formula, space group, theory, remark, result
ZrSr₂GeO₆, Pmm2, MACE-MPA-0+D3(BJ) (machine-learned potential), -, unit cell volume 130.8 Å³; number of formula units Z 1; volume per atom 13.08 Å³
CrVMoN₃ (chromium vanadium molybdenum nitride), P3m1, SevenNet-0 (machine-learned potential), -, unit cell volume 55.59 Å³; number of formula units Z 1
ZrN, P-62m, PET-OMAD-S (machine-learned potential), -, unit cell volume 76.98 Å³; number of atoms in the cell 6
CoVO₄ (cobalt vanadium oxide), Cmmm, MACE-MPA-0 (machine-learned potential), -, unit cell volume (12 atoms) 123.5 Å³; volume per atom 10.29 Å³
Hg₂ZnTe₃ (mercury zinc telluride), P-3m1, BEEF-vdW, -, unit cell volume 171.3 Å³; number of formula units Z 1
GaScN2, C2/m, PET-OMAD-S (machine-learned potential), -, unit cell volume 165.8 Å³; number of formula units Z 4
CsTlBr₃ (cesium thallium bromide), Pm-3m, PET-OMAD-S (machine-learned potential), -, unit cell volume (Z = 1) 187.1 Å³; volume per atom 37.43 Å³
Pt₂SnS₂Se₄, C2/m, LDA, doubtful: it relaxed to a cell whose proportions differ from the given one's by over 8%, unit cell volume (18 atoms) 361.2 Å³
KGaTe₂ (potassium gallium telluride), C2/c, r²SCAN+rVV10, -, unit cell volume 2241 Å³; number of atoms in the cell 64; volume per atom 35.01 Å³
BiPdO₄ (bismuth palladium oxide), Cmmm, r2SCAN, -, unit cell volume (12 atoms) 151.3 Å³
VNb₅N₃ (vanadium niobium nitride), Cm, r2SCAN, -, unit cell volume 233.6 Å³; number of formula units Z 2
AgAl₅Se₈ (silver aluminum selenide), F-43m, r²SCAN+rVV10, -, unit cell volume (Z = 4) 1212 Å³
X1-gadolinium orthosilicate, -, r2SCAN, -, unit cell volume 414.4 Å³; number of formula units Z 4
TlPbCuO₂ (thallium lead copper oxide), P2₁/m, r²SCAN+rVV10, -, unit cell volume (10 atoms) 206.2 Å³
Sc₅MgGa₃ intermetallic, P6₃/mcm, r2SCAN, -, unit cell volume (Z = 2) 360.2 Å³
Sr₂SO, P4/mmm, PBEsol, -, unit cell volume 89.19 Å³; number of formula units Z 1; volume per atom 22.30 Å³
TlSrTaO₄ (thallium strontium tantalum oxide), Cmc2₁, HSE06, -, unit cell volume 434.6 Å³; number of formula units Z 4
ZnHg₂Te₂S, Cm, Stillinger-Weber (force field), -, unit cell volume (12 atoms) 344.4 Å³
U₄Ir₄TlIn intermetallic, P4/m, r2SCAN, doubtful, unit cell volume 213.2 Å³; number of atoms in the cell 10
PdZr₃S₆ (palladium zirconium sulfide), P31m, r2SCAN, -, unit cell volume (10 atoms) 218.1 Å³; volume per atom 21.81 Å³
YZrAl₄ intermetallic, F-43m, HSE06, -, unit cell volume (24 atoms) 451.9 Å³
SrCd₅Bi₄ intermetallic, P-3m1, SevenNet-l3i5 (machine-learned potential), -, unit cell volume 320.3 Å³; number of atoms in the cell 10
AgSbS16F6, C2/c, HSE06+D3(BJ), -, unit cell volume (Z = 4) 2034 Å³
CdHgSeTe, R3m, LDA, -, unit cell volume (hexagonal axes) 367.6 Å³; number of atoms in the cell 12